Calculations on ordered Hf₀.₅Zr₀.₅Se₁.₅S₁.₅ [Pm, no. 6] with r2SCAN+rVV10 yield a volume of 22 Å³/atom.